{"formula": "Sr2CaZn", "sg": "P4mm, no. 99", "xc": "PBEsol", "single-crystal elastic constant C13 [GPa]": 12.65, "single-crystal elastic constant C33 [GPa]": 34.03, "single-crystal elastic constant C44 [GPa]": 14.36, "Drude plasma energy ħω_p averaged over directions [eV]": 3.269, "bare in-plane plasma frequency ωp,ab [eV]": 3.183, "c-axis Drude plasma frequency [eV]": 3.436}
{"formula": "NbRuMo2", "sg": "P4/mmm, no. 123", "xc": "PBEsol", "single-crystal elastic constant C13 [GPa]": 214.8, "single-crystal elastic constant C33 [GPa]": 362.1, "single-crystal elastic constant C44 [GPa]": 97.14, "ν_VRH": 0.343, "longitudinal wave velocity of the polycrystalline aggregate [km s⁻¹]": 6.103, "transverse wave speed cT in a polycrystalline solid [km s⁻¹]": 2.987}
{"formula": "CsScTe2", "sg": "P63/mmc", "case": "on the lattice of RbScTe2", "xc": "r²SCAN", "single-crystal elastic constant C13 [GPa]": 30.30, "single-crystal elastic constant C33 [GPa]": 76.15, "single-crystal elastic constant C44 [GPa]": 28.07, "ν_VRH": 0.279, "longitudinal wave velocity of the polycrystalline aggregate [km s⁻¹]": 3.632, "transverse wave speed cT in a polycrystalline solid [km s⁻¹]": 2.010}
{"formula": "KNbS2", "sg": "P-6m2, no. 187", "xc": "vdW-DF-C09", "single-crystal elastic constant C13 [GPa]": 38.62, "single-crystal elastic constant C33 [GPa]": 174.8, "single-crystal elastic constant C44 [GPa]": 48.61, "ν_VRH": 0.242, "longitudinal wave velocity of the polycrystalline aggregate [km s⁻¹]": 6.004, "transverse wave speed cT in a polycrystalline solid [km s⁻¹]": 3.501}
{"formula": "LaSH", "sg": "P-6m2, no. 187", "xc": "PBEsol", "single-crystal elastic constant C13 [GPa]": 36.61, "single-crystal elastic constant C33 [GPa]": 168.3, "single-crystal elastic constant C44 [GPa]": 47.57, "ν_VRH": 0.239, "longitudinal wave velocity of the polycrystalline aggregate [km s⁻¹]": 5.427, "transverse wave speed cT in a polycrystalline solid [km s⁻¹]": 3.176}
{"formula": "ZrRh2Au", "sg": "P4/mmm, no. 123", "xc": "PBEsol", "single-crystal elastic constant C13 [GPa]": 173.8, "single-crystal elastic constant C33 [GPa]": 322.4, "single-crystal elastic constant C44 [GPa]": 131.4, "ν_VRH": 0.295, "longitudinal wave velocity of the polycrystalline aggregate [km s⁻¹]": 5.237, "transverse wave speed cT in a polycrystalline solid [km s⁻¹]": 2.821}
{"formula": "Ti2Co3Al", "sg": "P4/mmm, no. 123", "xc": "PBEsol", "single-crystal elastic constant C13 [GPa]": 138.7, "single-crystal elastic constant C33 [GPa]": 273.0, "single-crystal elastic constant C44 [GPa]": 88.21, "highest spin moment of any atom [Bohr magnetons]": 0.848, "magnetocrystalline anisotropy energy (MAE, easy axis positive) [meV/atom]": -0.002, "magnetocrystalline anisotropy energy per unit volume (positive values favor an easy axis) [MJ/m³]": -0.030}
{"formula": "InY2Ag", "sg": "P4/mmm, no. 123", "xc": "PBEsol", "single-crystal elastic constant C13 [GPa]": 59.89, "single-crystal elastic constant C33 [GPa]": 99.27, "single-crystal elastic constant C44 [GPa]": 44.29, "ν_VRH": 0.303, "longitudinal wave velocity of the polycrystalline aggregate [km s⁻¹]": 4.049, "transverse wave speed cT in a polycrystalline solid [km s⁻¹]": 2.153}
{"formula": "TiAg", "sg": "P4/mmm", "xc": "LDA", "single-crystal elastic constant C13 [GPa]": 116.0, "single-crystal elastic constant C33 [GPa]": 210.7, "single-crystal elastic constant C44 [GPa]": 81.44, "ν_VRH": 0.358, "longitudinal wave velocity of the polycrystalline aggregate [km s⁻¹]": 4.935, "transverse wave speed cT in a polycrystalline solid [km s⁻¹]": 2.318}
{"formula": "Lu2O", "sg": "P-3m1", "xc": "r²SCAN", "single-crystal elastic constant C13 [GPa]": 66.02, "single-crystal elastic constant C33 [GPa]": 169.4, "single-crystal elastic constant C44 [GPa]": 54.36, "ν_VRH": 0.261, "longitudinal wave velocity of the polycrystalline aggregate [km s⁻¹]": 3.995, "transverse wave speed cT in a polycrystalline solid [km s⁻¹]": 2.272}